{"formula": "Sn2GaAu6", "sg": "C2/m, no. 12", "xc": "r²SCAN", "unscreened Drude plasma frequency ħω_p [eV]": 5.70, "unscreened plasma energy (minimum over polarisation directions) [eV]": 4.93, "lowest plasmon energy [eV]": 11.21, "−ε_1/ε_2 at 633 nm": 0.70, "solar absorptance of an opaque sample [%]": 28, "luminous transmittance T_lum for a 10 nm thin film [%]": 21}
{"formula": "Ag2ZnSnTe4", "sg": "I-4", "case": "Sn on Zn's site", "xc": "r2SCAN+rVV10 with HSE06 band edges", "remark": "further charges may be stable", "(2+/+) defect level above the top of the valence band [eV]": 0.34, "(2+/+) defect level below the bottom of the conduction band [eV]": 0.54, "(+/0) defect level above the top of the valence band [eV]": 0.53, "(+/0) defect level below the bottom of the conduction band [eV]": 0.35}
{"formula": "U3O7S", "sg": "Pm, no. 6", "xc": "r2SCAN+U", "net magnetic moment μ [Bohr magnetons per atom]": 0.00}
{"formula": "CdHgTe2", "sg": "P-4m2, no. 115", "xc": "r2SCAN with spin–orbit coupling", "remark": "The undoped crystal's own electrons and holes change the coefficient by 10 μV/K or more up to 10¹⁸ per cm³ at 300 K, up to 10¹⁹ at 600 K and up to 10¹⁹ at 900 K, and the second set's often at heavier doping and lower temperature too. Those values, of which some even have their sign reversed, hang on the gap, and on giving electrons and holes the same relaxation time. r2SCAN usually makes a gap too narrow. HSE06 gives these bands a gap of 0.45 eV", "thermopower S (undoped, a direction, 300 K) [uV/K]": -129, "thermopower S (undoped, a direction, 600 K) [uV/K]": -92, "thermopower S (undoped, a direction, 900 K) [uV/K]": -79, "S_c (undoped, 300 K) [uV/K]": -128, "S_c (undoped, 600 K) [uV/K]": -91, "S_c (undoped, 900 K) [uV/K]": -78}
{"formula": "tetragonal barium tungstate", "xc": "r²SCAN", "E_f [eV atom⁻¹]": -2.88, "expt.": "formation enthalpy = -1703 kJ/mol (298 K)"}
{"formula": "Ag2CdSBr2", "sg": "Cmc21", "xc": "r2SCAN+rVV10", "shortest Cd–S distance [Å]": 2.44, "shortest Ag–S distance [Å]": 2.45, "shortest Ag–Br distance [Å]": 2.68}
{"formula": "IrSiTe", "sg": "P2_1/c, no. 14", "case": "conduction electrons", "xc": "HSE06 with spin–orbit coupling", "Seebeck coefficient at 900 K and a carrier concentration of 1e+18 cm⁻³ [uV/K]": -776, "Seebeck coefficient at 900 K and a carrier concentration of 1e+19 cm⁻³ [uV/K]": -580, "Seebeck coefficient at 900 K and a carrier concentration of 1e+20 cm⁻³ [uV/K]": -382, "Seebeck coefficient at 900 K and a carrier concentration of 1e+21 cm⁻³ [uV/K]": -190}
{"formula": "InBiTeO6", "sg": "P-31c, no. 163", "case": "T = 300 K", "xc": "r²SCAN", "κ_ph ∥ a [W/(m·K)]": 4.4, "LTC along the b-axis [W/(m·K)]": 4.4, "c-axis lattice thermal conductivity [W/(m·K)]": 3.7}
{"formula": "ZrNbSe3Te", "sg": "Pm", "xc": "r2SCAN+rVV10", "average volume per atom [A^3/atom]": 24.8}
{"formula": "Zn4Cu4Ca3", "sg": "Immm, no. 71", "case": "spin-orbit: if heavy", "xc": "isotropic Eliashberg theory in r2SCAN", "isotropic Eliashberg T_c (r2SCAN, SOC-corrected where applicable) [K]": 0.0}
{"formula": "amorphous Co73B27", "xc": "r²SCAN", "remark": "a learned potential made the glass; this method failed its lab check", "phonon contribution to the thermal conductivity at 300 K [W/(m·K)]": 0.92}
{"formula": "Nb2CuLaO7Br", "sg": "P4/mmm, no. 123", "xc": "r²SCAN", "elastic constant C11 [GPa]": 271, "elastic constant C12 [GPa]": 47.9, "elastic constant C13 [GPa]": 124, "elastic constant C33 [GPa]": 309, "elastic constant C44 [GPa]": 37.1, "elastic constant C66 [GPa]": 54.1}
{"formula": "Tl5CoCl8", "sg": "I-4m2", "xc": "r2SCAN+U+rVV10", "CBM effective mass [mₑ]": 24.00}
{"formula": "Pm2PrRb3Te6", "sg": "C2/m, no. 12", "xc": "r2SCAN+rVV10 shifted to the HSE06 gap", "index of refraction at 589 nm for light polarized perpendicular to the ab-plane": 2.60, "n (E ∥ b, λ = 589 nm)": 2.92, "index of refraction along a at a wavelength of 589 nm": 2.92}
{"formula": "Cu2MnGa", "sg": "Fm-3m", "case": "spins parallel", "xc": "PBEsol", "average volume per atom [A^3/atom]": 12.5}
{"formula": "AlHfTi6", "sg": "P-6m2, no. 187", "case": "biaxially strained by +0.5% in the (0001) plane", "xc": "r²SCAN", "remark": "without LO-TO splitting", "highest phonon wavenumber at q = 0 (without LO–TO splitting) [cm⁻¹]": 279}